Computed values

[DFT (r2SCAN)] Zn₂SiSe₄ [I4̄2m] (remark: signs depend on the cell's orientation): SHG tensor component d14 = 24.1 pm/V
[DFT (r2SCAN)] ZnIn₂TeS₃ [P1] (remark: signs depend on the cell's orientation): SHG tensor component d13 = -2.17 pm/V, SHG tensor component d33 = 2.06 pm/V, SHG tensor component d31 = 0.39 pm/V, SHG tensor component d16 = -0.04 pm/V